r²SCAN run on TiHf2N3 (space group I4/mmm, tetragonal) finished: ε_2 at 0.5 eV excluding the intraband (Drude) term = 6.7, ε_2 at 0.75 eV excluding the intraband (Drude) term = 3.9, ε_2 at 1 eV excluding the intraband (Drude) term = 2.8, ε_2 at 1.25 eV excluding the intraband (Drude) term = 13, ε_2 at 1.5 eV excluding the intraband (Drude) term = 30, ε_2 at 2 eV excluding the intraband (Drude) term = 7.3
r²SCAN run on ZnMg3Ca2 (space group P63/mmc, hexagonal) finished: ε_2 at 3 eV excluding the intraband (Drude) term = 4.7, ε_2 at 5 eV excluding the intraband (Drude) term = 2.7
r²SCAN run on CaLaIn2 (space group Fm-3m) finished: ε_2 at 3 eV excluding the intraband (Drude) term = 5.9, ε_2 at 5 eV excluding the intraband (Drude) term = 5.5
r²SCAN run on Y3LuS4 (space group C2/m, monoclinic) finished: ε_2 at 0.5 eV excluding the intraband (Drude) term = 24, ε_2 at 0.75 eV excluding the intraband (Drude) term = 6.2, ε_2 at 1 eV excluding the intraband (Drude) term = 3.0, ε_2 at 1.25 eV excluding the intraband (Drude) term = 2.2, ε_2 at 1.5 eV excluding the intraband (Drude) term = 1.7, ε_2 at 2 eV excluding the intraband (Drude) term = 1.3